DFT results

Formula; Space group; Method; Calculated bandgap [eV]
Ag2CuVTe4; P-42m; GW (G0W0 from r²SCAN); 1.09